Task: estimate the r2SCAN meta-GGA result for RhTi₇ (#229).
Answer: cell volume (Z = 2) 263.5 Å³

Task: estimate the PBE+U result for Cs2Mn4Zn2O7 (P42/mnm).
Answer: cell volume 468.9 Å³ and number of formula units Z 2

Task: estimate the r2SCAN meta-GGA result for KMnCrTe2 (I-4m2).
Answer: cell volume 289.1 Å³ and number of formula units Z 2

Q: What does HSE06+D3 give for P₂S₆Sn (#146)?
A: The cell volume (hexagonal axes) is 580.2 Å³ and the number of atoms in the cell is 27.

Q: What does DFT-LDA give for cesium hexachlorostannate (#225)?
A: The cell volume (36 atoms) is 995.2 Å³.

Q: What does PET-OMat-S (machine-learned potential) give for Fe₂Mn (#63)?
A: The cell volume (12 atoms) is 123.0 Å³.

Task: estimate the rev-vdW-DF2 result for SSeW (#6).
Answer: cell volume (12 atoms) 231.9 Å³

Task: estimate the r2SCAN meta-GGA result for Ge₃Mn₅ (#140).
Answer: cell volume 470.1 Å³ and number of atoms in the cell 32

Task: estimate the GGA-PBEsol result for ordered Mg₀.₂₅Cd₀.₇₅S₀.₂₅Te₀.₇₅ (#156).
Answer: cell volume 249.7 Å³ and number of atoms in the cell 8

Task: estimate the LAK result for Th2N2Se (P-3m1).
Answer: cell volume 104.9 Å³ and number of formula units Z 1

Q: What does r2SCAN meta-GGA give for B2 CuPd (Pm-3m)?
A: The cell volume (2 atoms) is 26.56 Å³.

Task: estimate the r2SCAN meta-GGA result for Cd₂S₃SeSn₂ (#166).
Answer: cell volume (hexagonal axes) 553.4 Å³ and number of formula units Z 3